According to DFT-PBE, RbLiTa2O6 (Fm-3m) has a unit cell volume (40 atoms) of 517.2 Å³.
At the r2SCAN+rVV10 level, CaMgSnS4 (P2/m) shows a volume of the conventional unit cell of 156.4 Å³ and a number of formula units Z of 1.
At the DFT (r2SCAN) level, monoclinic Sr<sub>8</sub>Ag<sub>2</sub>Ga (Cm, monoclinic) shows a conventional cell volume of 941.8 Å³, a number of formula units Z of 2 and a volume per atom of 42.81 Å³.
According to DFT (LDA), hexagonal Mo<sub>2</sub>SeTe<sub>3</sub> (P-6m2, hexagonal) has a unit-cell volume of 275.3 Å³ and a number of formula units Z of 2.